Calculated properties

HSE06+D3 gives As1 Cd1 N1 Th1 (R-3m, rhombohedral) a volume of the unit cell (hexagonal axes) of 478.3 Å³ and a number of formula units Z of 6. PBE gives Cd1 Pb1 Te2 (R-3m, rhombohedral) a unit cell volume (hexagonal axes, 12 atoms) of 383.2 Å³. rSCAN gives As2 Ba1 Cu1 Zn1 (I-4m2, tetragonal) a cell volume V of 218.4 Å³ and a number of formula units Z of 2. GFN1-xTB (tight binding) predicts that Nb3 S8 Ta1 (P3m1, trigonal) has a unit cell volume of 190.3 Å³ and a number of atoms in the cell of 12. SevenNet-l3i5 (machine-learned potential) predicts that Fe3 Mn1 Ni3 Pd1 (Imm2, orthorhombic) has a unit-cell volume (16 atoms) of 195.3 Å³. r²SCAN+D3(BJ) predicts that Hf2 S1 Se5 Sn1 (Cm, monoclinic) has a conventional cell volume of 458.7 Å³ and a number of atoms in the cell of 18. MACE-MPA-0 (machine-learned potential) predicts that O5 P1 Ta1 (P4/nmm, tetragonal) has a unit cell volume of 171.5 Å³ and a number of atoms in the cell of 14. TM gives MgTe (Fm-3m) a unit cell volume (Z = 4) of 204.7 Å³ and a volume per atom of 25.59 Å³. r2SCAN gives TiCuB (Cmcm) a unit cell volume (Z = 4) of 129.5 Å³. r2SCAN gives Li5SbS (R3m) a volume of the conventional unit cell (hexagonal axes) of 366.4 Å³, a number of formula units Z of 3 and a volume per atom of 17.45 Å³. PW91 gives MgZnGa4O8 (F-43m) a unit cell volume of 607.7 Å³ and a number of formula units Z of 4. MACE-MPA-0 (machine-learned potential) predicts that Al4 As3 Sb1 (R3m, rhombohedral) has a unit-cell volume (hexagonal axes) of 593.6 Å³, a number of atoms in the cell of 24 and a volume per atom of 24.73 Å³.